First-principles data

Ga3PAsSb [Cmc21, orthorhombic] / PBEsol / heat of formation: -0.24 eV per atom
indium gallium nitride (InGaN2) [I-42d, tetragonal] / r2SCAN with spin–orbit coupling (remark: The undoped crystal's own electrons and holes change the coefficient by 10 μV/K or more up to 10¹⁹ per cm³ at 900 K, and the second set's often at heavier doping and lower temperature too. Those values hang on the gap, and on giving electrons and holes the same relaxation time. r2SCAN usually makes a gap too narrow. HSE06 gives these bands a gap of 1.50 eV) / relaxation-time-normalized electrical conductivity of the undoped crystal at 600 K: 0.0033 ×10¹⁸ per Ω m s / relaxation-time-normalized electrical conductivity of the undoped crystal at 900 K: 0.076 ×10¹⁸ per Ω m s